{"compound": "Er2InTe", "space_group": "R-3m", "method": "r2SCAN meta-GGA", "remark": "4f moments left out", "magnetic moment per formula unit [μB]": 0.00}